At the DFT-r2SCAN level, CsMgFeH7 (C2, monoclinic) shows a unit-cell volume (Z = 2) of 240.0 Å³.
According to DFT-r2SCAN, TiAu4 (Pnma, orthorhombic) has a unit cell volume of 339.8 Å³ and a number of formula units Z of 4.
At the r2SCAN+U level, La2MnVO6 (P21/c, monoclinic) shows a volume of the conventional unit cell of 250.2 Å³, a number of atoms in the cell of 20 and a volume per atom of 12.51 Å³.
At the PET-OMat-S+D3(BJ) (machine-learned potential) level, K2CdSnS4 (I-4) shows a conventional cell volume (16 atoms) of 448.5 Å³.